DFT results

r²SCAN, quasi-harmonic to first order, at constant pressure, with the electrons' part, if any run on HfSnO4 (Cmmm) finished: r2SCAN isobaric heat capacity at 300 K = 114.0 J/(mol K)
r²SCAN+rVV10 run on triclinic AlPSe3S (P1, triclinic) finished: S_vib(50 K) = 25.8 J/(mol K), S_vib(100 K) = 67.8 J/(mol K), S_vib(200 K) = 135.6 J/(mol K), S_vib(298 K) = 185.4 J/(mol K), S_vib(600 K) = 282.6 J/(mol K), S_vib(1000 K) = 357.6 J/(mol K)
DFT-r2SCAN run on trigonal Zr2Ni6Zn (P-3m1, trigonal) finished: energy above the ground-state hull = 92 meV per atom, crystal binding energy relative to isolated atoms = 4.86 eV atom⁻¹, DOS(E_F) = 0.57 per eV per atom, bare linear specific-heat coefficient γ_b = 12.06 mJ/(mol K²), mass density = 8.36 g cm⁻³
PBEsol+DMFT run on tetragonal Fe4RhGa5 (P4/mmm, tetragonal) finished: Sommerfeld coefficient γ = 52.05 mJ/(mol K²)
DFT-r2SCAN run on tetragonal Ti2Co5SiB2 (P4/mbm, tetragonal) finished: energy above the ground-state hull = 55 meV per atom, crystal binding energy relative to isolated atoms = 5.56 eV atom⁻¹, DOS(E_F) = 0.41 per eV per atom, bare linear specific-heat coefficient γ_b = 9.7 mJ/(mol K²), mass density = 7.16 g cm⁻³
DFT-r2SCAN run on CsCl-type YZn finished: S_vib(50 K) = 11.6 J/(mol K), S_vib(100 K) = 34.0 J/(mol K), S_vib(200 K) = 64.4 J/(mol K), S_vib(298 K) = 83.6 J/(mol K), S_vib(600 K) = 118.0 J/(mol K), S_vib(1000 K) = 143.4 J/(mol K)
DFT-r2SCAN run on Pu2ON (R-3m) finished: energy above the ground-state hull = 0.0 meV per atom, crystal binding energy relative to isolated atoms = 5.80 eV atom⁻¹, DOS(E_F) = 0.60 per eV per atom, bare linear specific-heat coefficient γ_b = 5.72 mJ/(mol K²), mass density = 14.11 g cm⁻³, ΔH_f (incl. SOC) = -2.263 eV atom⁻¹
DFT-PBEsol run on tetragonal CaZnAsF (P4/nmm, tetragonal) finished: coefficient of linear expansion at 300 K averaged over the three principal axes = 17.34 10⁻⁶/K, heat-capacity-weighted average of the mode Grüneisen parameters at 300 K = 1.466, heat capacity at constant pressure (300 K) = 95.20 J/(mol K), entropy S at T = 298.15 K = 127.52 J/(mol K)
PET-OMAD-S (machine-learned potential) run on hexagonal BaSb (P-6m2, hexagonal) finished: softest optical mode frequency at q = 0 (negative if unstable) = 76.75 cm^-1, coefficient of linear expansion at 300 K averaged over the three principal axes = 14.25 10⁻⁶/K, basal-plane linear expansion coefficient α_⊥ at 300 K = 19.49 10⁻⁶/K, α_c at 300 K = 3.759 10⁻⁶/K, heat-capacity-weighted average of the mode Grüneisen parameters at 300 K = 1.229, heat capacity at constant pressure (300 K) = 49.94 J/(mol K)
DFT-r2SCAN run on HfZrPt6 (P4/mmm) finished: energy above the ground-state hull = 10 meV per atom, crystal binding energy relative to isolated atoms = 6.89 eV atom⁻¹, DOS(E_F) = 0.06 per eV per atom, bare linear specific-heat coefficient γ_b = 1.20 mJ/(mol K²), mass density = 18.48 g cm⁻³, ΔH_f (incl. SOC) = -1.096 eV atom⁻¹
r²SCAN+rVV10 run on orthorhombic FeInUSe3 (Cmcm, orthorhombic) finished: energy above the ground-state hull = 119 meV per atom, crystal binding energy relative to isolated atoms = 4.48 eV atom⁻¹, DOS(E_F) = 0.48 per eV per atom, bare linear specific-heat coefficient γ_b = 6.84 mJ/(mol K²), mass density = 6.97 g cm⁻³, ΔH_f (incl. SOC) = -0.860 eV atom⁻¹
r²SCAN+rVV10 run on tetragonal Na3Cl (P4/mmm, tetragonal) finished: energy above the ground-state hull = 142 meV per atom, crystal binding energy relative to isolated atoms = 2.11 eV atom⁻¹, DOS(E_F) = 0.28 per eV per atom, bare linear specific-heat coefficient γ_b = 2.64 mJ/(mol K²), mass density = 1.50 g cm⁻³